Calculated properties

Calculations on Ga2TaPO8 [Cmmm] (at 6 GPa) with GLLB-SC yield a calculated band gap E_g of 3.76 eV.
Calculations on GeIrTe [P2_1/c, No. 14] (600 K) with r2SCAN yield a median mean free path of heat carriers of 46 nm, a median group velocity of heat-carrying phonons of 2.5 km s⁻¹ and a median lifetime of heat-carrying phonons of 17 ps.
With r2SCAN, we obtain for La2RuCu3Ge4 [P-4m2, No. 115] a first-neighbor distance r(Cu–Ge) of 2.48 Å, a first-neighbor distance r(Ru–Ge) of 2.49 Å and a first-neighbor distance r(La–Cu) of 3.24 Å.
Calculations on NiCu [Pnma, No. 62] with r2SCAN yield a saturation magnetisation μ_0M_s of 0.25 T and a spin polarization at the Fermi level of -72 %.
With r²SCAN+rVV10, we obtain for SrMg2Sb2 [P-3m1] (temperature: 300, grain: 2) a lattice thermal conductivity along the most conductive direction at 300 K (BTE, r2SCAN) of 8.26 W/(m K), an isotropic average of the lattice thermal conductivity tensor at 300 K without isotopic disorder (phonon Boltzmann equation, r2SCAN meta-GGA) of 8.25 W/(m K), a four-phonon contribution to the total scattering rate of heat-carrying phonons at 300 K (BTE, r2SCAN) of 11.1 %, a thermal-conductivity-weighted median phonon mean free path at 300 K from r2SCAN BTE calculations of 45.8 nm, a lattice thermal conductivity along the a axis at 300 K from the Boltzmann transport equation with r2SCAN of 8.26 W/(m K) and a b-axis lattice thermal conductivity at 300 K from the Boltzmann transport equation with r2SCAN of 8.26 W/(m K).
With r2SCAN, we obtain for La6Mg5Sn [Cmmm, No. 65] a V_zz(Sn) of 1.38 ×10²¹ V/m² and a Sn-site field-gradient asymmetry parameter of 0.43.
With r2SCAN, we obtain for ordered SrIn1.5Al0.5 [P3m1, No. 156] (remark: metallic, and in good metals electrons carry most of the heat) a B/G ratio of 1.23, a longitudinal elastic wave velocity (v_l) of 4.03 km s⁻¹, a v_t of 2.51 km s⁻¹, a v_m of 2.77 km s⁻¹, a θ_Debye of 269 K and a minimal lattice thermal conductivity (k_min) of 0.54 W/(m K).
With r2SCAN, we obtain for Co2N [Pnnm, No. 58] a Co 3d contribution to N(E_F) in states per eV per Co atom of 0.39 and a N 2p contribution to N(E_F) in states per eV per N atom of 0.081.
Calculations on a neutral missing Ta atom (v_Ta) in BaSrTa2O7 [Immm, No. 71] (at the Ta-rich extreme) with r2SCAN yield an unrelaxed E_form of 20.15 eV and a change in total magnetization of 1 Bohr magnetons.
With r2SCAN, we obtain for a small hole polaron in Na4MgTeO6 [C2, No. 5] a self-trapping energy E_ST of 1.04 eV, a level energy relative to the VBM (E − E_VBM) of 2.62 eV and a lattice distortion energy of 1.58 eV.
With r2SCAN, we obtain for Ba4IrO7 [Pc, No. 7] a highest magnetic moment on any atom of 1.15 Bohr magnetons, a saturation magnetisation μ_0M_s of 0.00 T and an energy of the lowest non-ferromagnetic order relative to the ferromagnetic state of -11 meV per magnetic atom.
With rVV10, we obtain for an ultrathin sheet of ordered InGaSe2.5Te0.5 [Cm, No. 8] (thickness of 2 layers) a cleavage energy of 0.34 J m⁻².
With r2SCAN, we obtain for ZnAlCr4S8 [F-43m, No. 216] an upper limit of the phonon spectrum of 409 1/cm, an arithmetic mean of the phonon frequencies of 249 1/cm, an equivalent Debye temperature for the first phonon frequency moment of 478 K, a max. phononic bandgap width of 11 1/cm, a ZPE of 46.4 meV/atom and a heat capacity per unit mass at constant volume and 298 K of 0.550 J/g·K.
Calculations on ErAgS2 [I4_1md, No. 109] with r2SCAN (remark: 4f levels left out) yield a convex hull distance ΔE_hull of 18 meV/atom and a ρ of 6.56 g/cm³.
Calculations on MgVCo2 [P4/mmm, No. 123] with r2SCAN yield a magnetic moment of 0.00 Bohr magnetons per atom.
With r²SCAN+U+rVV10, we obtain for Cr2MoO8 [Cm, No. 8] a maximum integrated spin magnetization within an atomic sphere of 0.79 Bohr magnetons.
Calculations on Sr4ZnSn8 [Pmm2] with r2SCAN yield an atomic volume of 31.3 A^3/atom.
With PBEsol, we obtain for ordered Hf0.5Ti0.5Fe2 [F-43m, No. 216] (remark: doubtful) a magnetic moment of 0.94 Bohr magnetons per atom.
With HSE06+SOC, we obtain for conduction-band electrons in BiGeF5 [P1, No. 1] a Seebeck coefficient S at T = 900 K and doping concentration 1e+18 cm⁻³ of -733 uV/K, a Seebeck coefficient S at T = 900 K and doping concentration 1e+19 cm⁻³ of -534 uV/K, a Seebeck coefficient S at T = 900 K and doping concentration 1e+20 cm⁻³ of -336 uV/K and a Seebeck coefficient S at T = 900 K and doping concentration 1e+21 cm⁻³ of -141 uV/K.
Calculations on Cr2CuAs2 [P2_1/m, No. 11] with r²SCAN+rVV10 (remark: the magnetic order is undecided) yield a highest magnetic moment on any atom of 3.18 Bohr magnetons, a saturation magnetisation μ_0M_s of 0.23 T, a Fermi-level spin polarization magnitude of 28 % and an energy of the lowest non-ferromagnetic order relative to the ferromagnetic state of -9 meV per magnetic atom.
With r²SCAN+U, we obtain for CrVF6 [R-3] a first-neighbor distance r(Cr–F) of 1.91 Å and a first-neighbor distance r(V–F) of 1.94 Å.
With PBEsol, we obtain for ordered Hf0.5Zr0.5O2 [I4_1/a, No. 88] ((001) biaxial strain, ε = +1%) a direction-averaged optical dielectric constant of 5.378, an isotropically averaged refractive index n(λ → ∞) of 2.319 and a refractive index difference n_e − n_o of -0.140.
With r²SCAN+rVV10 with HSE06 band edges, we obtain for P63mc BeO(0001)A on P63/mmc WS2(0001) a valence band step from WS2 to BeO of -2.11 eV and a conduction band step from WS2 to BeO of 5.98 eV.
With r²SCAN+U+rVV10, we obtain for RbNiRuBr6 [P312, No. 149] an electron effective mass in the ab plane of 17 m_e.